With ensemble Monte Carlo (on r2SCAN's valleys corrected by HSE06), we obtain for ZnGa2GeN4 (Pmn21) (bands: hse06, direction: fastest, kelvin: 300, field: 100, length: 50) a maximum drift velocity of electrons of 3.14 10⁷ cm/s, a field at which electrons reach 90% of their maximum velocity of 130 kV/cm, a field at the electrons' peak velocity of 190 kV/cm, a fall of the electrons' velocity between the field of its maximum and twice that field of 35 %, a drift velocity of electrons at 100 kV/cm of 2.49 10⁷ cm/s and a mean energy of electrons at 100 kV/cm of 0.117 eV.